DFT results

Calculations on a two-dimensional (2D) nanosheet of PbAt₂ with HSE12 yield an E_vac − E_CBM of 3.62 eV.
With HSE06, we obtain for the (100) WSb₂O₆ surface in P1̄, No. 2 (outermost layer Sb, subsurface O and O, from the bulk band edges) an E_vac − E_CBM of 3.91 eV.
Calculations on the (010) surface of Cu2MnSiS4 in Pmn21 (ending in 2 S over 2 Cu, from the bulk band edges) with HSE06 yield an E_vac − E_CBM of 3.06 eV.
Calculations on the (11-20) surface of CuPt-ordered GaAlAs2 in R3m (ending in GaAlAs2 over GaAlAs2, from the bulk band edges) with r2SCAN yield an E_vac − E_CBM of 4.01 eV.
Calculations on the (010) NaLiTe surface in Pnma, No. 62 (9.1 Å slab) with TPSS yield an E_vac − E_CBM of 2.24 eV.
Calculations on the (100) ordered Na₀.₈Li₀.₂I surface in Immm, No. 71 (6.7 Å slab) with HSE06 yield an E_vac − E_CBM of 2.17 eV.
With LDA, we obtain for the (001) CsHg₂GaSe₄ surface in I222, No. 23 (4.6 Å slab) an E_vac − E_CBM of 3.50 eV.
Calculations on the (110) PbSn₃Te₄ surface in Cmmm, No. 65 (outermost layer a half-occupied layer of PbSn, subsurface 2 Te, from the bulk band edges) with HSE06 yield an E_vac − E_CBM of 3.36 eV.